Calculations on AuCuFe$_2$O$_4$ (space group #187) (biaxial ε$_∥$ = +2.4%, (0001) plane) with LAK yield a largest atomic spin magnetic moment of 4.148 Bohr magnetons. Calculations on Mg$_2$SeTe (space group #166) with MACE-MPA-0+D3(BJ) (machine-learned potential) yield a frequency of the lowest Γ-point optical mode (negative values denote imaginary frequencies) of 81.49 1/cm. Calculations on Hf$_2$Ir$_2$Sn (space group #127) with DFT (r2SCAN) yield a real part of the dielectric function at 633 nm of -0.32 and an Im(ε) at 633 nm of 19. Calculations on Na2CdTeS (space group P3m1) with r2SCAN+rVV10 yield an electron eff. mass (ab plane) of 0.15 m_e and a conduction-band effective mass along c of 0.24 m_e. Calculations on HfZrIr$_2$As$_2$ (space group #6) with hybrid DFT (HSE06) yield a calculated minimum direct energy gap of 0.61 eV, a calculated E$_g$^SOC of 0.43 eV and a calculated smallest same-k valence-to-conduction gap with SOC of 0.43 eV. With r2SCAN+rVV10, we obtain for SrMnS$_2$ (space group #62) a largest local moment of 4.03 Bohr magnetons, a J$_s$ of 0.00 T and a FM stabilisation energy against the most favourable competing order of -146 meV per magnetic atom. With r2SCAN+D3(BJ), we obtain for Sn2PtS6 (space group P-3m1) a conduction-band effective mass of 0.45 m_e. Calculations on a Gd$_3$GaO$_6$ (110)/trigonal GeO$_2$ (10$\bar{1}$0) junction with r2SCAN+rVV10 with HSE06 band edges (remark: 4f levels left out) yield a valence band step from GeO$_2$ to Gd$_3$GaO$_6$ of 1.79 eV and a conduction band step from GeO$_2$ to Gd$_3$GaO$_6$ of 1.68 eV.